Calculations on TiTa3Mn4 in P4/mmm with DFT (r2SCAN) yield a Fermi-level DOS including spin-orbit effects of 0.54 per eV per atom and a cohesion energy calculated with SO coupling of 5.14 eV per atom.